DFT results

| formula | symmetry | theory | result |
|---|---|---|---|
| NaSmP2S6 | P21/c | vdW-DF2 | volume of the unit cell (40 atoms) 952.8 Å³ |
| HgMnF$_{4}$ | I4$_{1}$md | r²SCAN | unit-cell volume (24 atoms) 351.8 Å³ |